Calculated properties

r2SCAN+rVV10 with HSE06 band edges gives P$\bar{1}$ Mg$_{2}$V$_{2}$O$_{7}$ (001) covered by P$\bar{3}$m1 PtSe$_{2}$ (0001) (remark: this method failed a lab check: a barrier's change between two metals on one substrate) an electron Schottky barrier of 0.83 eV and a hole Schottky barrier of 3.40 eV.

r2SCAN+rVV10 with HSE06 band edges gives Fm-3m HoS(100) on P4/nmm WO3(001) (remark: this method failed a lab check: a barrier's change between two metals on one substrate; 4f levels left out) an electron Schottky barrier of -0.871 eV and a hole Schottky barrier of 2.53 eV.